DFT results

r²SCAN+rVV10 predicts that Ag1 Bi2 Sb1 Te4 (space group P2/m) has a number of 5s electrons per antimony atom in filled states of 1.9, a Sb 5s-band center vs. E_F (occupied states) of -9.23 eV, a number of 5p electrons per antimony atom in filled states of 3.0, a Sb 5p-band center vs. E_F (occupied states) of -3.62 eV, a number of 5s electrons per tellurium atom in filled states of 1.9 and a Te 5s-band center vs. E_F (occupied states) of -11.76 eV.
r²SCAN+rVV10 predicts that Ba2 Cs2 S6 U1 (space group C2/m) has an average self-force constant of Cs of 28 N/m, an average self-force constant of Ba of 80 N/m, an average self-force constant of U of 333 N/m and an average self-force constant of S of 84 N/m.